Simulation summary

formula	symmetry	system	functional	remark	result
LiTlPtO4	Imma, No. 74	-	r2SCAN	-	volume per atom 13.5 Å3/atom
SrCaN2	C2/m, No. 12	-	r2SCAN	-	formation enthalpy -0.78 eV atom⁻¹
In5BAs6	Pm, No. 6	(001) plane strained biaxially by +1%	r2SCAN	-	reflectance at 589 nm 37.16 %; real part of the complex refractive index at 589 nm 3.763; 589 nm extinction coefficient 1.127; real part of the complex refractive index at 193 nm 1.232; 193 nm extinction coefficient 2.461
Ra2InZrO6	Fm-3m, No. 225	-	HSE06	-	highest O on-site moment magnitude within atom-centered spheres 0.18 μB
F-43m BP(111)B on P63mc InN(11-20)	-	-	r2SCAN+rVV10 with HSE06 band edges	-	valence band offset (film relative to the substrate) 0.55 eV; conduction band offset (film relative to the substrate) 1.82 eV
K3HoBr6	P21/c, No. 14	-	r2SCAN+rVV10	-	electron effective mass mn* (density of states) 6.7 m_e; NC (300 K) 4.3e+20 cm^-3; splitting between the lowest and second-lowest conduction bands 0.00 eV; effective mass (holes) 15 m_e; mdh* 17 m_e; effective DOS Nv (T = 300 K) 1.8e+21 cm^-3
C15H19NO3	P21, No. 4	-	r2SCAN+rVV10	-	volume per atom 8.3 Å3/atom
SrAg3Mn4O12	Im-3, No. 204	-	r2SCAN+U	-	volume per atom 10.6 Å3/atom
SbF3 (antimony trifluoride)	P212121, No. 19	-	r2SCAN	-	effective electron mass in the a direction 1.3 m_e; electron effective mass along the c axis 1.4 m_e; electron m* (∥ b) 5.7 m_e
D019 MoCo3	P63/mmc	(0001) surface, 8.1 Å film	WC	-	workfunction 4.87 eV
Cr2AlC(0001) (P63/mmc) grown on Cr3C(001) (Pnma)	-	-	r2SCAN+rVV10	-	work of separation 5.94 J/m^2; shortest film–substrate distance 2.21 Å; contact potential across the interface 0.32 eV
NaTcO(AsO4)	Pnma, No. 62	-	HSE06	-	calculated energy gap 2.75 eV
ZnMnTi(PO4)3	Cc, No. 9	-	r2SCAN+U	-	C46 -6.3 GPa
PuCI	C2/m, No. 12	-	r2SCAN+rVV10	One compound that might be among its lowest competing phases, Pu7C3I10 (structure by analogy, space group P-1, with 40 atoms in its primitive cell), went uncalculated, so the energy above the hull may be too low	convex hull distance ΔE_hull 0.0 meV atom⁻¹
NaNb4(PO4)6	R-3, No. 148	-	r2SCAN	-	avg. Bader vol. (Na) 9.6 Å3; avg. Bader vol. (Nb) 9.9 Å3; avg. Bader vol. (P) 2.8 Å3; avg. Bader vol. (O) 16.6 Å3
Sr2Hf3O8	C2/m	O vacancy, site 4i at 0.4 0 0.54	r2SCAN with HSE06 band edges	further charges may be stable	unpaired-electron count n_unp at a net charge of +2 0.00; unpaired-electron count n_unp at a net charge of +1 1; unpaired-electron count n_unp at a net charge of 0 0.00
BaGa	R-3m, No. 166	-	r2SCAN+rVV10	-	C11 60.7 GPa; C12 9.6 GPa; C13 3.1 GPa; C33 37.0 GPa; C44 1.8 GPa; C14 1.4 GPa
CdZnSe2	Pnma, No. 62	-	r2SCAN+rVV10	-	convex hull distance ΔE_hull 85 meV atom⁻¹; atomization energy per atom 2.80 eV atom⁻¹; density ρ 5.74 g/cm3
YGaS3	Ama2, No. 40	-	r2SCAN and r2SCAN+rVV10	-	static relative permittivity 9.3
a-Se0.79Sb0.21	-	-	r2SCAN+rVV10	-	density ρ 4.80 g/cm3
TaV2Mo8	C2/m, No. 12	-	r2SCAN	-	DOS(EF) 0.50 per eV per atom
Mg2InPN4	Pmn21, No. 31	N(i) center	r2SCAN with HSE06 band edges	-	no-phonon line energy for electron trapping by the defect in charge state +1 2.09 eV; Franck-Condon shift dFC for capture of an electron by a center of charge +1 1.20 eV; emission peak energy for radiative electron capture in charge state +1 0.89 eV; 300 K emission peak width (FWHM) for capture of a CBM electron by the +1 charge state 0.83 eV
triclinic tungsten trioxide	P-1, No. 2	O(i) center	r2SCAN with HSE06 band edges	-	(+/2+) CTL above the VBM 1.56 eV; (+/2+) CTL below the CBM 1.41 eV; (0/+) CTL above the VBM 1.59 eV; (0/+) CTL below the CBM 1.38 eV; (2-/0) CTL above the VBM 2.48 eV; (2-/0) CTL below the CBM 0.49 eV
Mg14CrZn	Amm2, No. 38	-	r2SCAN	-	average net Bader charge per Cr atom -3.27 e; average net Bader charge per Zn atom -2.07 e
Nb5Sn3C	P63/mcm, No. 193	-	PBEsol	-	volume per atom 17.2 Å3/atom
HfZr3Pt4Ga2Bi2	C2, No. 5	-	PBEsol	-	electron band mass 0.77 m_e
C12H16AuS8	P1, No. 1	-	r2SCAN+rVV10	-	average net Bader charge per Au atom 0.38 e; average net Bader charge per C atom -0.13 e; average net Bader charge per H atom 0.04 e; average net Bader charge per S atom 0.06 e
Co3Fe	P63/mmc	-	PET-OMat-S (machine-learned potential)	-	modulus of rigidity (Hill average) 71.81 GPa; Hill-averaged Young's modulus 184.2 GPa; stiffness matrix element C11 268.0 GPa; stiffness matrix element C12 129.4 GPa; stiffness matrix element C13 58.74 GPa; stiffness matrix element C33 254.1 GPa
Sr3MnSi2O8	P-3m1, No. 164	-	r2SCAN+U	-	convex hull distance ΔE_hull 15 meV atom⁻¹; density ρ 4.52 g/cm3
YU3P4	Cmmm	-	r2SCAN	-	CIELAB lightness L* 64; CIELAB a* (+ red, − green) 1; color parameter b* -1; CIELAB chroma C* 1
TiV2Se4	C2/m, No. 12	-	r2SCAN + spin-orbit coupling	-	V orbital moment for magnetization along the b axis -0.024 μB
Sc2InSe	R-3m, No. 166	-	PBEsol	-	lowest optical-branch frequency at the BZ center (negative for an imaginary mode) 100.9 1/cm